DFT results

Compound & Symmetry & System & Theory & Remark & Surface energy γ [J m-2] \\
\hline
GdPt2Si2 & P4/nmm & (100) surface, 6.3 Å film & HSEsol & doubtful: it includes the strain energy of another functional's geometry & 1.69 \\